formula	space group	case	theory	result
magnesite (MgCO3)	R-3c, no. 167	+0.8% (10-10) biaxial strain	GGA-PBEsol	energy relative to the unstrained cell 0.600 meV/atom; mean in-plane stress, positive in tension 1.693 GPa
tetragonal Ba2MgCd3Bi4	P-4m2, no. 115	-	GGA-PBE	volume 33.3 Å³ per atom
trigonal CoCu	P-3m1, no. 164	(10-10) surface, 8.6-Å-thick slab	LDA (VWN)	density of states within about 0.2 eV of the Fermi level 0.720 states/eV per atom; spin polarisation near the Fermi level -50.29 %; largest spin moment on one atom 1.677 μB
tetragonal Zr2HfCN2	I4/mmm, no. 139	-	r²SCAN	elastic constant C33 531.0 GPa; elastic constant C44 164.2 GPa; Drude plasma energy (mean over directions) 6.788 eV; Drude plasma energy (in the basal plane) 7.274 eV; Drude plasma energy (along c) 5.693 eV; resistivity times mean free path, ρλ (mean over directions) 10.19 10⁻¹⁶ Ω m²